First-principles data

At the r2SCAN+rVV10 shifted to the HSE06 gap level, Cs₃Cu₃P₂ (space group No. 166) shows a refractive index perpendicular to the c axis at 589 nm of 3.13 and a real part of the refractive index for E ∥ c at 589 nm of 2.91.

At the r2SCAN+rVV10 shifted to the HSE06 gap level, BaHoAgSe2S (space group Cmcm) shows a refractive index along the a axis at 589 nm of 2.74, a b-axis refractive index at 589 nm of 2.66 and a real part of the refractive index for E ∥ c at 589 nm of 2.69.